Simulation summary

MACE-MPA-0 (machine-learned potential) gives LiY2AuO2Te2 (space group #115) a unit cell volume (Z = 1) of 161.0 Å³ and a volume per atom of 20.12 Å³.
GGA-PBEsol predicts that RhNi3Cu3 (space group #8) has a unit cell volume of 160.3 Å³, a number of formula units Z of 2 and a volume per atom of 11.45 Å³.
r2SCAN meta-GGA predicts that Cu2NiSe3 (space group Cc) has a cell volume of 475.9 Å³ and a number of formula units Z of 4.
r2SCAN meta-GGA gives PbO (space group P63/mmc) a conventional cell volume of 71.43 Å³ and a number of atoms in the cell of 4.
r2SCAN meta-GGA gives SrNi2Al9 (space group #191) a unit cell volume (Z = 1) of 210.0 Å³.
r2SCAN meta-GGA gives Nb2MoNi (space group #225) a unit cell volume of 250.0 Å³ and a number of formula units Z of 4.
r2SCAN meta-GGA predicts that NaHgAs (space group P4/nmm) has a unit cell volume (Z = 2) of 143.7 Å³.
r2SCAN meta-GGA gives BeSiAsP (space group #24) a volume of the unit cell (Z = 4) of 284.6 Å³ and a volume per atom of 17.79 Å³.
r2SCAN meta-GGA predicts that CaMgPt2P2 (space group Pmc21) has a unit cell volume (Z = 2) of 219.5 Å³.
PET-OMat-S (machine-learned potential) predicts that HfTiN (space group #31) has a cell volume V (Z = 2) of 84.08 Å³.
r2SCAN+rVV10 gives NaLiZn2Cl6 (space group C2/c) a unit cell volume of 896.0 Å³ and a number of formula units Z of 4.
r2SCAN meta-GGA predicts that ZnInON (space group #26) has a unit cell volume (8 atoms) of 109.4 Å³.
GGA-PBE gives Cs8Sb2O9 (space group #2) a cell volume V of 537.7 Å³, a number of formula units Z of 1 and a volume per atom of 28.30 Å³.
r2SCAN meta-GGA gives TaW2Ti4V2 (space group #12) a volume of the conventional unit cell (Z = 2) of 288.0 Å³.
GGA-PBEsol predicts that Cs2TlVSe4 (space group #121) has a unit-cell volume of 543.6 Å³ and a number of formula units Z of 2.
r2SCAN+rVV10 predicts that FrCuAm2S4 (space group #63) has a conventional cell volume (Z = 4) of 808.6 Å³ and a volume per atom of 25.27 Å³.